Calculated properties

tetragonal As4CsF13 (I-4); r2SCAN; compression modulus: 16 GPa
MgNi2H3 (Cmce), electrons; r2SCAN + spin-orbit coupling (remark: The undoped crystal's own electrons and holes change the coefficient by 10 μV/K or more up to 10²¹ per cm³ at 300 K, up to 10²¹ at 600 K and up to 10²¹ at 900 K, and the second set's often at heavier doping and lower temperature too. Those values, of which some even have their sign reversed, hang on the overlap, and on giving electrons and holes the same relaxation time. r2SCAN can close a real gap); thermopower at 600 K for a doping level of 1e+18 cm⁻³: 2 μV K⁻¹; thermopower at 600 K for a doping level of 1e+19 cm⁻³: 2 μV K⁻¹; thermopower at 600 K for a doping level of 1e+20 cm⁻³: 2 μV K⁻¹; thermopower at 600 K for a doping level of 1e+21 cm⁻³: 4 μV K⁻¹
triclinic C8H7N9O8 (P-1); r2SCAN+rVV10; hole effective mass m_h* at 23° to the [110] axis: 6.3 mₑ; m_h* (19° from c): 13 mₑ; hole effective mass m_h* at 20° to the [1−1−1] axis: 45 mₑ
rhombohedral Co9Sc2Ta (R-3m); r2SCAN; electric field gradient V_zz at Sc: 0.36 ×10²¹ V/m²; asymmetry parameter η of the Sc EFG tensor: 0.00; unsigned quadrupole coupling constant (QCC) of Sc: 1.93 MHz; highest Sc NQR frequency: 0.413 MHz; electric field gradient V_zz at Ta: 23.2 ×10²¹ V/m²; asymmetry parameter η of the Ta EFG tensor: 0.00
orthorhombic BeCdTe2 (Pmn2_1); r2SCAN+rVV10 and r2SCAN; stiffness coefficient c44: 30.9 GPa; stiffness coefficient c55: 30.4 GPa; stiffness coefficient c66: 14.5 GPa
monoclinic AlO4W (C2/m), iron substituting for aluminum, 1 in 8; PBEsol+DMFT; maximum dynamically screened moment of a d shell in the paramagnetic state: 4.557 μB; largest instantaneous d-electron local moment: 4.607 μB
tetragonal Cu2In2PdPtTi2 (P-4m2); r2SCAN; formation energy from the elements: -0.47 eV per atom
orthorhombic Ag5Al3Ba2 (Ibam); r2SCAN; calculated E_gap: 0.00 eV
ScAl3C3 (P63/mmc), C vacancy, site 4f at 1/3 2/3 0.09, in the growth that favours it most; r2SCAN with HSE06 band edges (remark: further charges may be stable); charge-state +2 formation energy (E_F at the VB maximum): 0.00 eV; charge-state +1 formation energy (E_F at the VB maximum): 0.74 eV; charge-state 0 formation energy (E_F at the VB maximum): 1.48 eV
tetragonal LaSc2Zn (P4mm); PBEsol (remark: without LO-TO splitting); top zone-centre optical mode: 201 cm⁻¹
ordered inverse spinel magnesium orthotitanate, chlorine substituting for oxygen, site 8d at 0.03 0.26 0.75, in the growth that favours it most; r2SCAN with HSE06 band edges (remark: further charges may be stable); charge-state +1 formation energy (E_F at the VB maximum): -2.72 eV; charge-state 0 formation energy (E_F at the VB maximum): 1.25 eV
orthorhombic AuTe3ThTl (Cmcm); r2SCAN+rVV10; formation energy relative to the convex hull: 0.0 meV per atom; cohesive energy: 4.21 eV per atom; density ρ: 8.78 g cm⁻³; E_form (SOC): -0.842 eV per atom